First-principles data

CaMgAgAuZn [C2221, orthorhombic] was studied in hybrid DFT (HSE06), where its volume of the unit cell equals 435.8 Å³ and its number of formula units Z equals 4.
Within r²SCAN+rVV10, Cd3InNS3 [Pmn21] is found to have a volume of the unit cell (16 atoms) of 358.9 Å³.
AlInGa2Zn2O8 [Pm, monoclinic] was studied in MACE-MPA-0 (machine-learned potential), where its volume of the unit cell equals 159.2 Å³ and its number of formula units Z equals 1.
Within DFT (r2SCAN), lambda-SmBO3 is found to have a volume of the unit cell of 225.8 Å³ and a number of atoms in the cell of 20.
CsNbBr3 [P-6m2] was studied in r²SCAN+rVV10, where its volume of the unit cell equals 312.7 Å³, its number of formula units Z equals 2 and its volume per atom equals 31.27 Å³.
Within DFT (r2SCAN), BaCrO4 [Cmcm, orthorhombic] is found to have a volume of the unit cell (24 atoms) of 431.2 Å³ and a volume per atom of 17.97 Å³.
BaMgNa2V2O8 [P-3, trigonal] was studied in hybrid DFT (HSE06), where its volume of the unit cell (Z = 1) equals 187.2 Å³.
KNaZn2As2 [P-3m1, trigonal] was studied in PET-OMAD-S+D3(BJ) (machine-learned potential), where its volume of the unit cell equals 131.6 Å³, its number of atoms in the cell equals 6 and its volume per atom equals 21.94 Å³.
RuNi [P4/nmm, tetragonal] was studied in DFT (LDA), where its volume of the unit cell equals 46.78 Å³ and its number of formula units Z equals 2.
Within PET-OMat-S (machine-learned potential), InGa2B2N5 [P1, triclinic] is found to have a volume of the unit cell (20 atoms) of 194.3 Å³.
NaLiTa2O4 [P-3m1, trigonal] was studied in PET-OMat-S (machine-learned potential), where its volume of the unit cell equals 83.36 Å³, its number of atoms in the cell equals 8 and its volume per atom equals 10.42 Å³.
Within PET-OMat-S (machine-learned potential), CsNaMnCl4Br2 [I-4m2, tetragonal] is found to have a volume of the unit cell (18 atoms) of 544.8 Å³.